When NbGa$_2$ in P6/mmm, No. 191 is calculated with r²SCAN, the volume of the unit cell is 47.91 Å³ and the number of formula units Z is 1.

When SrCdSbH in P3m1, No. 156 is calculated with r²SCAN, the cell volume V is 96.44 Å³ and the number of atoms in the cell is 4.